r2SCAN+rVV10 gives Pm-3m TbMg(100) on F-43m BeS(110) a shortest nearest-neighbour distance across the interface of 2.60 Å and an interface dipole potential step ΔV of -1.12 eV.
r2SCAN meta-GGA predicts that Ba2MgIn4Sn3 (space group P-4m2) has a Fermi-level density of states of 0.36 per eV per atom.
r2SCAN+rVV10 predicts that C2H5LiO2 (space group Pbca) has a closest H–O contact distance of 1.07 Å, a closest H–C contact distance of 1.10 Å and a closest Li–O contact distance of 1.88 Å.
HSE06+D3(BJ) gives Na$_{2}$La$_{2}$SbCl$_{5}$ (space group I4/mmm) a calculated bandgap of 0.48 eV.
r2SCAN+rVV10 gives Ba$_{2}$ScSnTe$_{5}$ (space group Cmc2$_{1}$) a scandium electric field gradient (V$_{zz}$) of 0.99 ×10²¹ V/m², an electric field gradient asymmetry η at the scandium nucleus of 0.64, an absolute value of eQV_zz/h at the scandium nucleus of 5.26 MHz, a highest ν$_{NQR}$(Sc) of 1.08 MHz, a tin electric field gradient (V$_{zz}$) of 10.0 ×10²¹ V/m² and an electric field gradient asymmetry η at the tin nucleus of 0.87.
r2SCAN+rVV10 predicts that C$_{6}$H$_{18}$N$_{2}$O$_{6}$P$_{2}$ (space group P2$_{1}$/c) has a closest H–O contact distance of 1.04 Å, a closest H–N contact distance of 1.06 Å, a closest C–H contact distance of 1.09 Å and a closest P–O contact distance of 1.51 Å.
r2SCAN+U+rVV10 gives Fe$_{5}$(TeO$_{3}$)$_{6}$Cl$_{2}$ (space group P1) an elastic stiffness C11 of 141 GPa, an elastic stiffness C12 of 48.8 GPa, an elastic stiffness C13 of 53.8 GPa, an elastic stiffness C22 of 109 GPa, an elastic stiffness C23 of 37.9 GPa and an elastic stiffness C33 of 129 GPa.
r2SCAN meta-GGA predicts that the Mössbauer hyperfine parameters of 151Eu in K$_{2}$EuF$_{6}$ (space group Immm) has an isomer shift at Eu nuclei (EuF$_{3}$ standard) of 8.8 mm/s.